{"formula": "MgVP2O7", "sg": "P-1, No. 2", "xc": "r2SCAN + spin-orbit coupling", "magnetocrystalline anisotropy constant [MJ/m³]": 0.019, "magnetic anisotropy energy (MAE) [meV per magnetic atom]": 0.014, "spin-only saturation magnetization μ₀M_s [T]": 0.29}
{"formula": "VMoSe4", "sg": "P-6m2, No. 187", "xc": "r2SCAN + spin-orbit coupling", "magnetocrystalline anisotropy constant [MJ/m³]": -0.51, "magnetic anisotropy energy (MAE) [meV per magnetic atom]": -0.39, "spin-only saturation magnetization μ₀M_s [T]": 0.09}
{"formula": "MgFe3Ru3P4", "sg": "P-6m2, No. 187", "xc": "r2SCAN + spin-orbit coupling", "magnetocrystalline anisotropy constant [MJ/m³]": 0.94, "magnetic anisotropy energy (MAE) [meV per magnetic atom]": 0.28}
{"formula": "Sr3Co4Sn4", "sg": "I-43m", "xc": "r2SCAN + spin-orbit coupling", "magnetocrystalline anisotropy constant [MJ/m³]": -0.15, "magnetic anisotropy energy (MAE) [meV per magnetic atom]": -0.060, "spin-only saturation magnetization μ₀M_s [T]": 0.15}
{"formula": "MnN2F2", "sg": "C2/m, No. 12", "xc": "r2SCAN + spin-orbit coupling", "magnetocrystalline anisotropy constant [MJ/m³]": 0.0005, "magnetic anisotropy energy (MAE) [meV per magnetic atom]": 0.0002, "spin-only saturation magnetization μ₀M_s [T]": 0.80}
{"formula": "MgHf3Co4", "sg": "R-3m, No. 166", "xc": "r2SCAN + spin-orbit coupling", "magnetocrystalline anisotropy constant [MJ/m³]": 0.65, "magnetic anisotropy energy (MAE) [meV per magnetic atom]": 0.12, "magnetocrystalline anisotropy field μ₀H_A [T]": 8.0, "magnetic hardness parameter √(K/(μ₀M_s²))": 4.40, "upper limit of the energy product [kJ/m³]": 8, "spin-only saturation magnetization μ₀M_s [T]": 0.21}
{"formula": "Fe2Co3Pt4", "sg": "C2/m, No. 12", "xc": "r2SCAN + spin-orbit coupling", "magnetocrystalline anisotropy constant [MJ/m³]": 5.78, "magnetic anisotropy energy (MAE) [meV per magnetic atom]": 0.87, "magnetocrystalline anisotropy field μ₀H_A [T]": 11, "magnetic hardness parameter √(K/(μ₀M_s²))": 2.03, "upper limit of the energy product [kJ/m³]": 351, "spin-only saturation magnetization μ₀M_s [T]": 1.33}
{"formula": "Rh5CuZn4", "sg": "P4/mmm, No. 123", "xc": "r2SCAN + spin-orbit coupling", "magnetocrystalline anisotropy constant [MJ/m³]": 0.36, "magnetic anisotropy energy (MAE) [meV per magnetic atom]": 0.15, "spin-only saturation magnetization μ₀M_s [T]": 0.08}